DFT results

| Crystal | Symmetry | Case | Theory | Result |
|---|---|---|---|---|
| LaCuGa4 | Cmcm | - | DFT (r2SCAN) | mean Bader charge on lanthanum atoms 1.37 e; mean Bader charge on copper atoms -0.50 e; mean Bader charge on gallium atoms -0.22 e |
| ErFe2Si2 | I4/mmm | (001) surface, ending in half a plane of Er over Si | DFT (r2SCAN) | surface formation energy 2.19 J/m² |